Calculated properties

MnPS4 (space group P21/m) by r2SCAN+rVV10 -> volume 21.1 Å³/atom